1. intermetallic Ag3Al4 in Imm2, No. 44: r²SCAN L* value 90, a* 0.00, color parameter b* 0.00, CIELAB chroma C* 1
2. intermetallic HfRhPdGa in F-43m, No. 216: r²SCAN L* value 66, a* 0.00, color parameter b* -8, CIELAB chroma C* 8
3. intermetallic SrIn in Pmma, No. 51: r²SCAN L* value 80, a* 0.00, color parameter b* -6, CIELAB chroma C* 6
4. intermetallic Zn5Ga4 in I4/mmm, No. 139: r²SCAN L* value 94, a* 0.00, color parameter b* -1, CIELAB chroma C* 1